Ba3PtTe2 (space group Immm, #71) by r2SCAN+rVV10 -> volume of the unit cell (12 atoms) 472.3 Å³
CaZn2Ga2N4 (space group Cm, #8) by PET-OMat-S (machine-learned potential) -> volume of the unit cell 227.1 Å³, number of formula units Z 2
Cu2MgSnS4 (space group I-42m, #121) by r2SCAN -> volume of the unit cell 329.8 Å³, number of atoms in the cell 16
K3NiSi2O7 (space group P63/mmc) by PBE+U -> volume of the unit cell 382.7 Å³, number of atoms in the cell 26
dreyerite (BiVO4) by r2SCAN -> volume of the unit cell (Z = 4) 343.7 Å³, volume per atom 14.32 Å³
Rh2Cd3AuZn6 (space group I4mm) by SOGGA -> volume of the unit cell (24 atoms) 367.5 Å³
HgZn4S2Te3 (space group R3m, #160) by r2SCAN -> volume of the unit cell (hexagonal axes) 782.2 Å³, number of atoms in the cell 30, volume per atom 26.07 Å³
FrAlO2 (space group Fd-3m, #227) by r2SCAN -> volume of the unit cell 551.0 Å³, number of formula units Z 8
Ba3Ge2Se2 (space group Amm2, #38) by r2SCAN+rVV10 -> volume of the unit cell 1018 Å³, number of formula units Z 4
NaBi5Ta4O18 (space group Cm, #8) by r2SCAN -> volume of the unit cell (Z = 2) 757.7 Å³
NaSn2Se3 (space group C2/m, #12) by r2SCAN+rVV10 -> volume of the unit cell (Z = 4) 605.0 Å³, volume per atom 25.21 Å³
Ti3Nb2N5 (space group R-3m, #166) by PBEsol -> volume of the unit cell (hexagonal axes) 293.6 Å³, number of formula units Z 3
AgSn2Bi3 (space group R-3m, #166) by r2SCAN+rVV10 -> volume of the unit cell (hexagonal axes, Z = 12) 2323 Å³
C18H26N6O10 (space group P-1, #2) by r2SCAN+rVV10 -> volume of the unit cell 496.2 Å³, number of atoms in the cell 60
MgCd2ZnSe4 (space group Imm2, #44) by PET-OMat-S (machine-learned potential) -> volume of the unit cell (32 atoms) 881.0 Å³, volume per atom 27.53 Å³
Sr2Cu2NiO2S2 (space group I4/mmm, #139) by r2SCAN -> volume of the unit cell (18 atoms) 277.9 Å³
Tl2Pt3Se2S2 (space group P2/m, #10) by r2SCAN+rVV10 -> volume of the unit cell 399.6 Å³, number of formula units Z 2
CuCoP2O7 (space group C2, #5) by PBEsol -> volume of the unit cell 233.2 Å³, number of formula units Z 2
Cd4ZnSeTe4 (space group Cm) by r2SCAN -> volume of the unit cell 648.6 Å³, number of formula units Z 2
BaCdIn2Pb (space group I4mm, #107) by r2SCAN -> volume of the unit cell 310.5 Å³, number of atoms in the cell 10
MnFe2 (space group P-3m1, #164) by MEAM (force field) -> volume of the unit cell 35.74 Å³, number of atoms in the cell 3
CdSe (space group P6_3/mmc, #194) by PBE+D3 -> volume of the unit cell (4 atoms) 92.37 Å³, volume per atom 23.09 Å³
MnCoAl2 (space group P4/mmm, #123) by r2SCAN -> volume of the unit cell (Z = 1) 49.56 Å³
LiBiO2 (space group C2/c) by r2SCANh -> volume of the unit cell (Z = 4) 243.2 Å³